At the r2SCAN+rVV10 level, NaCl-type GdSb(100) grown on trigonal Ta$_2$C(0001) shows an interface separation energy of 2.62 J/m2, a minimum distance across the interface d$_{min}$ of 2.77 Å and a contact potential difference Φ(film) − Φ(substrate) of -0.96 eV.

According to r2SCAN+rVV10, HfO$_2$(011) [Pbca] grown on orthorhombic BiNbO$_4$(010) has an interface separation energy of 1.42 J/m2, a minimum distance across the interface d$_{min}$ of 2.05 Å and an interface dipole (ID) of 1.16 eV.

According to r2SCAN+rVV10, the Ni(001)/Ta-terminated tungsten carbide-structured TaN(10−11) interface has a work of interfacial separation per unit area of 4.72 J/m2, a metal–substrate work of adhesion W$_a$ (not exceeding 2σ_metal) of 4.72 J/m2, a contact angle (CA) of 52 degrees and a separation between the metal and substrate slabs of 2.01 Å.

At the r2SCAN+rVV10 level, CaF2-type NiSi$_2$(111) grown on orthorhombic SrCaGe(100) (remark: this method failed a lab check: work of separation) shows an interface separation energy of 1.24 J/m2.

According to r2SCAN+rVV10, R-3 ZnGeO3(0001) on Fm-3m PbSe(111) has an interface separation energy of 0.49 J/m2, a minimum distance across the interface d$_{min}$ of 2.48 Å and an interface dipole (ID) of 0.21 eV.

At the r2SCAN+rVV10 level, cubic CoSi(100) grown on monoclinic HfTe$_3$(001) shows an interface separation energy of 0.997 J/m2, a minimum distance across the interface d$_{min}$ of 2.57 Å and a contact potential difference Φ(film) − Φ(substrate) of -0.430 eV.

At the r2SCAN+rVV10 level, hexagonal Nb$_3$Te$_4$(10-10) grown on face-centered cubic Th(100) shows an interface separation energy of 2.07 J/m2, a minimum distance across the interface d$_{min}$ of 3.20 Å and a contact potential difference Φ(film) − Φ(substrate) of 0.07 eV.

At the r2SCAN+rVV10 level, fcc Ni(100) grown on B1 LiF(100) (remark: this method failed a lab check: work of separation) shows an interface separation energy of 0.43 J/m2.